DFT results

formula  space group  system  functional  remark  result
As1 Ca1 Cu1  P4/nmm, no. 129  -  DFT (LDA)  doubtful: it includes the strain energy of another functional's geometry  energy relative to the P63/mmc phase 60.25 meV per atom
Ba1 Pt1 Si2  Pmmn, no. 59  -  DFT-r2SCAN  -  density of states at the Fermi energy including spin-orbit interaction 0.35 per eV per atom
Nb2 Se4 Te2 V1  P3m1, no. 156  -  PBEsol+DMFT  -  largest paramagnetic-state d-shell local moment at long times 0.766 Bohr magnetons; largest unscreened (instantaneous) d-shell local moment 1.998 Bohr magnetons; ratio of the quasiparticle effective mass to the band mass 1.458
Ac2 Ba1 O5 Pt1  P4/mbm, no. 127  -  r²SCAN + spin-orbit coupling  -  spin splitting of the valence band 0.00 meV; α (VB spin splitting) 0.00 eV Å; spin splitting of the conduction band 0.00 meV; conduction band spin splitting parameter αc 0.00 eV Å
BaZn2  C2/m  -  DFT-r2SCAN  -  Fermi-level DOS projected onto Ba 5d orbitals (per eV per Ba atom) 0.74; Fermi-level DOS projected onto Zn 3d orbitals (per eV per Zn atom) 0.005
Co1 Nb1 Rh1 Ru1  Pmmm, no. 47  -  DFT-r2SCAN  -  magnetic moment per atom 0.00 μB/atom
α-Sr3(PO4)2  -  Y_Sr defect, 3a (0, 0, 0)  r²SCAN with HSE06 band edges  -  ZPL energy for hole capture by the -1 charge state 5.80 eV; lattice relaxation energy for hole capture by the -1 charge state 3.04 eV; ⟨ħω⟩ (h⁺ capture, initial q = -1) 43 meV; lower bound on the HR factor for hole capture at charge -1 70.7; classical activation energy for non-radiative capture of a hole by the defect with charge -1 0.63 eV; PL band maximum ħω_max for radiative capture of a VBM hole in charge state -1 2.76 eV
NiAs-type MgTe  P63/mmc  interstitial Li, in the growth that favours it most  r²SCAN+rVV10 with HSE06 band edges  -  formation energy (EF = Eg/2) 0.08 eV
lacroixite (NaAl(PO4)F)  -  -  DFT-r2SCAN  -  average partial charge on sodium by Bader partitioning 0.89 e; average partial charge on aluminum by Bader partitioning 2.63 e; average partial charge on phosphorus by Bader partitioning 3.90 e; average partial charge on oxygen by Bader partitioning -1.63 e; average partial charge on fluorine by Bader partitioning -0.91 e
Fm-3m Au(111) on Pm-3m CuAu3(111)  -  -  r²SCAN+rVV10  -  work of separation 2.39 J m-2; minimum distance across the interface d_min 2.80 Å; contact potential difference V_CPD 0.200 eV
B1 CdS  -  +4.5% strain along [001], no Poisson relaxation  DFT-HSE06  -  lowest zone-centre optic mode frequency (negative when imaginary) -59.41 cm⁻¹
rocksalt CaSe  Fm-3m, no. 225  Mn_Ca defect  r²SCAN+rVV10 with HSE06 band edges  -  (+/0) charge transition level above the VBM 0.22 eV; (+/0) charge transition level below the CBM 2.75 eV
2H-WSe2  P63/mmc  vacancy of W next to a vacancy of W  DFT-HSE06  -  complex binding energy (EF at the VBM, positive means attraction) 2.63 eV; complex binding energy (neutral defects, positive means attraction) 2.63 eV
C4H10Cl4O2W  Cc  -  DFT-HSE06  -  theoretical Eg 1.59 eV
Li2 Mg2 Pd1 Rh1 Zn2  P-4m2, no. 115  -  DFT-r2SCAN  -  average partial charge on lithium by Bader partitioning 0.84 e; average partial charge on magnesium by Bader partitioning 1.50 e; average partial charge on rhodium by Bader partitioning -2.13 e; average partial charge on palladium by Bader partitioning -1.86 e; average partial charge on zinc by Bader partitioning -0.34 e
Cl6 Cs1 Ho1 Mg1  P312, no. 149  -  r²SCAN+rVV10 shifted to the HSE06 gap  -  long-wavelength index of refraction 1.62; ε∞ 2.62; n at 589 nm 1.64; optical birefringence (λ → ∞) 0.004; Δn at 589 nm 0.005; Abbe coefficient 45
Pr3 Zn11  Immm, no. 71  -  DFT-r2SCAN  metallic, and in good metals electrons carry most of the heat  electronic contribution to the thermal conductivity at 300 K (Wiedemann–Franz law) 11 W/mK; ratio of bulk to shear moduli (K/G) 2.06; longitudinal sound velocity 4.17 km/s; transverse acoustic velocity 2.26 km/s; Debye velocity 2.52 km/s; Debye temperature (ΘD) 283 K; κL,min 0.69 W/mK
Ir1 Pd1 V6  Pm-3, no. 200  -  DFT-r2SCAN  -  elastic tensor component C11 426 GPa; elastic tensor component C12 137 GPa; elastic tensor component C44 88.3 GPa
Al2 Co1 Fe2 Pt1 Ti2  P-4m2, no. 115  -  DFT-r2SCAN  -  magnetic moment per atom 0.00 μB/atom
Ca3 In1 Na3 P4  P63mc, no. 186  -  r²SCAN shifted to the HSE06 gap  -  theoretical absorption onset relative to the band gap 0.27 eV; direct absorption onset at α = 10 μm⁻¹ 2.91 eV; absorption coefficient at 589 nm from direct transitions 1.6 per μm; η_max of an ideal 0.5 μm thick solar cell (direct transitions only) 21.4 %
Ag1 Cl3 Cs2  Pnma, no. 62  -  r²SCAN+rVV10  -  hole effective mass along [010] 2.9 m_0; c-axis hole mass mh,c 11 m_0; hole effective mass along the a axis 28 m_0
Hf1 Li1 Na1 Te3  P21/m, no. 11  -  r²SCAN+rVV10  -  E_form -1.05 eV per atom
O6 Sr2 Ta1 Y1  I4/m, no. 87  -  DFT-r2SCAN  -  Y 4d electron count per atom (filled states) 1.3; occupied Y 4d band centre relative to the VBM -2.23 eV; Ta 5d electron count per atom (filled states) 2.4; occupied Ta 5d band centre relative to the VBM -3.15 eV; O 2p electron count per atom (filled states) 5.1; occupied O 2p band centre relative to the VBM -1.58 eV
As1 Bi1 O4  P21/c, no. 14  Cl_O defect, 4e (0.16, 0.5, 0.24), under optimal growth conditions for forming this defect  r²SCAN with HSE06 band edges  -  formation energy in the +1 charge state with the Fermi level at the valence band maximum -0.87 eV; formation energy in the 0 charge state with the Fermi level at the valence band maximum 2.79 eV; formation energy in the -1 charge state with the Fermi level at the valence band maximum 5.46 eV
Cd1 Co1 F5  Immm, no. 71  -  DFT-PBEsol  -  theoretical Eg 0.00 eV
amorphous germanium-antimony-tellurium-selenium (31 at.% Ge, 18 at.% Sb, 34 at.% Te and 17 at.% Se)  -  -  r²SCAN+rVV10  a learned potential made the glass  gravimetric density 5.488 g/cm³; modulus of elasticity in tension 25.515 GPa; mean coordination 2.887; average bond length d_avg 2.718 Å; formation energy -0.008 eV per atom
amorphous Si-Hf-Al-O (cation ratio Si:Hf:Al = 37:36:27)  -  -  r²SCAN with HSE06's shift  a learned potential made the glass  theoretical optical gap E_opt from Tauc extrapolation 5.973 eV; refractive index n at λ = 633 nm 1.743
K3 Li1 O6 Pd2  C2/m, no. 12  -  DFT-r2SCAN  -  effective mass mn* for electrons 19° away from the a axis 1.6 m_0; electron effective mass along [010] 2.6 m_0; electron effective mass at 19° from the normal to the ab plane 10 m_0
AgC5O3NH4S(101) surface  C2, no. 5  outermost layer O, subsurface H, from the bulk band edges  DFT-HSE06  -  surface ionization energy 6.83 eV
amorphous Bi-La-Nb-O (cation ratio Bi:La:Nb = 64:21:15)  -  -  r²SCAN+rVV10  a learned potential made the glass  gravimetric density 7.270 g/cm³; modulus of elasticity in tension 50.784 GPa; average cation coordination 5.557; average bond length d_avg 2.291 Å; formation energy -2.114 eV per atom
DyCuW2O8  P-1  -  DFT-r2SCAN  -  Vzz(Cu) -8.65 ×10²¹ V/m²; quadrupole asymmetry parameter for copper 0.39; Cu quadrupolar coupling constant CQ (absolute value) 46.0 MHz; frequency of the uppermost Cu NQR line 23.6 MHz; Vzz(W) 20.4 ×10²¹ V/m²; quadrupole asymmetry parameter for tungsten 0.77
Cu1 Pd6 Ta1  P4/mmm, no. 123  -  DFT-r2SCAN  -  density of states at the Fermi energy including spin-orbit interaction 0.67 per eV per atom